Computed values

compound	space group	theory	result
fluorite-type nickel disilicide	-	CHGNet 0.3.0 (machine-learned potential)	cell volume (12 atoms) 157.1 Å³; volume per atom 13.09 Å³
CaSe4Sn2	#63	r2SCAN+rVV10	unit cell volume (Z = 4) 726.3 Å³